According to r2SCAN, AuPd₂Sc₄Zn (R-3m) has an ε_2^inter(0.5 eV) of 78, an ε_2^inter(0.75 eV) of 25, an ε_2^inter(1 eV) of 12, an ε_2^inter(1.25 eV) of 6.9, an ε_2^inter(1.5 eV) of 6.7 and an ε_2^inter(2 eV) of 6.1.
At the r2SCAN level, Ag₃Ba₂P₄ (Ibam) shows an ε_2^inter(3 eV) of 9.1 and an ε_2^inter(5 eV) of 7.6.